Computed values

According to vdW-DF3-opt2, NbAl3 (No. 194) has a conventional cell volume (Z = 2) of 128.5 Å³.

According to MACE-MPA-0+D3(BJ) (machine-learned potential), InSbSeTe2 (No. 12) has a conventional cell volume of 593.4 Å³ and a number of atoms in the cell of 20.